Computed values

r2SCAN meta-GGA predicts that amorphous (GeO2)0.84(PbO)0.16 (remark: a learned potential made the glass) has a low-frequency dielectric constant of 8.62.